Crystal & Space group & Functional & States at the Fermi level [per eV per atom] \\
\hline
Bi3AsSe2 & #15 & r2SCAN+rVV10 & 0.50 \\
Ca3ZnIn3Ge2 & #189 & DFT (r2SCAN) & 0.31 \\
Ni2RhCu & P4/mmm & DFT (r2SCAN) & 0.62 \\
V3C2 & #11 & DFT (r2SCAN) & 0.66 \\
MgNbPt6 & #123 & DFT (r2SCAN) & 0.49 \\
CrCo2ZnC & #123 & DFT (r2SCAN) & 0.69 \\
KHgSb & #194 & r2SCAN+rVV10 & 0.030 \\
LuAu3Al7 & #167 & DFT (r2SCAN) & 0.18 \\
Sc4TeS2 & #63 & DFT (r2SCAN) & 0.60 \\
Cu4Au5Ga & #123 & DFT (r2SCAN) & 0.29 \\
Sr6AlRu2O12 & C2/m & DFT (r2SCAN) & 0.28 \\
Y8GaGe3Se4 & #166 & r2SCAN+rVV10 & 0.45 \\
La2Pt3AgSn4 & #115 & DFT (r2SCAN) & 0.41 \\
LaPd2Ag & #166 & DFT (r2SCAN) & 0.43 \\
CrNi6Cu & #123 & DFT (r2SCAN) & 0.90 \\
KFeTc2O8 & #12 & r2SCAN+U & 0.29 \\
NbMoS3 & #11 & DFT (r2SCAN) & 0.29 \\
La5B3O13 & #176 & DFT (r2SCAN) & 0.51 \\
VAl28 & #217 & DFT (r2SCAN) & 0.44 \\
ScTiZn2 & #225 & DFT (r2SCAN) & 0.46 \\
Ni6RhCu & Fmmm & DFT (r2SCAN) & 1.07 \\
Ti2PtCuGa2 & P-6m2 & DFT (r2SCAN) & 0.41 \\
Au3Zn4Ga & #123 & DFT (r2SCAN) & 0.26 \\
La2Pd3Ga4Sn & #115 & DFT (r2SCAN) & 0.52 \\